Simulation summary

HSEsol run on Mn₄Be₃Si₃O₁₂S (space group P4̄3n) finished: unit cell dimension a = 8.221 Å; vs experiment: a = 8.291 Å (helvine)
HSE06 run on α-quartz GeO₂, Y_Ge–Hf_Ge (remark: Hf_Ge–Y_Ge(0) is lower with its parts further apart; Hf_Ge–Y_Ge(-1) is lower with its parts further apart) finished: charge-state transition level (0/−1) referenced to the VBM = 2.18 eV, charge-state transition level (0/−1) under the CBM = 3.28 eV
PBEsol run on Zn₂Cd₄Se₃STe₂ (space group C2) finished: atomic volume = 27 A^3/atom
r2SCAN run on Cd₂Mg₂S₃Te (space group R3m) finished: G_Hill = 17.18 GPa, Young's modulus E in the Hill approximation = 46.51 GPa, stiffness matrix element C11 = 82.05 GPa, stiffness matrix element C12 = 40.66 GPa, stiffness matrix element C13 = 35.80 GPa
r²SCAN+rVV10 shifted to the HSE06 gap run on C₁₁H₇ClO₃ (space group P1̄) finished: principal refractive index at 589 nm (34° from a) = 1.54, RI at 589 nm (35° from the c axis) = 1.98, RI at 589 nm (vibration direction 24° from b) = 2.37
r2SCAN run on Al₅IrMg (space group P4/mmm) (remark: metallic, and in good metals electrons carry most of the heat) finished: bulk modulus divided by modulus of rigidity = 2.41, longitudinal elastic wave velocity (vl) = 5.67 km s⁻¹, transverse elastic wave velocity vt = 2.93 km s⁻¹, vm = 3.28 km s⁻¹, Debye temp. = 380 K, minimal lattice thermal conductivity (k_min) = 0.97 W/m-K
r²SCAN with HSE06 band edges run on double perovskite YBa₂SbO₆, Hᵢ defect, optimal growth conditions for forming the defect finished: midgap formation energy = 1.57 eV
r²SCAN+SOC run on Ti4RuCu (space group P4/mmm) finished: heat of formation = -0.3 eV per atom
r2SCAN run on Cu₂PdCaSi (space group Imm2) finished: bulk modulus B = 98 GPa
r²SCAN+rVV10 run on BiSn₂In₂ (space group I4/mmm) finished: bulk modulus B = 48 GPa
r2SCAN run on Rh₆FeCr₅ (space group Immm) finished: plasma energy ħω_p = 3.83 eV, vF,rms = 2.73 ×10⁵ m/s, product of electrical resistivity ρ and carrier mean free path λ = 10.4 ×10⁻¹⁶ Ω m², ħω_p,min = 3.69 eV, largest principal plasma frequency = 4.01 eV, ρλ product along the best axis = 9.20 ×10⁻¹⁶ Ω m²
r2SCAN run on ScIrSi (space group Pnma) finished: N(EF) including spin-orbit coupling = 0.25 per eV per atom, cohesion energy calculated with SO coupling = 6.24 eV per atom